Simulation summary

| formula | symmetry | functional | remark | result |
|---|---|---|---|---|
| KBC | P63/mmc, hexagonal | LDA | - | cell volume (6 atoms) 65.59 Å³; volume per atom 10.93 Å³ |
| Ti2MoRh | Fm-3m | vdW-DF3-opt1 | - | cell volume (16 atoms) 236.0 Å³ |
| SnHfS4 | I-4, tetragonal | GGA-PBEsol | doubtful | cell volume (12 atoms) 332.1 Å³; volume per atom 27.67 Å³ |
| AlGaO3 | Cm, monoclinic | GGA-PBEsol | - | cell volume (20 atoms) 200.0 Å³ |
| 4H-Ge | - | GFN1-xTB (tight binding) | - | cell volume 195.0 Å³; number of atoms in the cell 8 |
| InReZr2 | P4/mmm, tetragonal | r²SCAN | - | cell volume 80.00 Å³; number of atoms in the cell 4; volume per atom 20.00 Å³ |
| Al8AcSr3 | Pmma, orthorhombic | r²SCAN | - | cell volume 609.6 Å³; number of atoms in the cell 24 |
| Ga2In2Se3Te | P3m1, trigonal | r2SCAN+D3(BJ) | - | cell volume (16 atoms) 455.0 Å³ |